{"formula": "ZrMg₂Li", "sg": "P-6m2", "xc": "DFT-r2SCAN", "M_tot [μB per formula unit]": 0.00}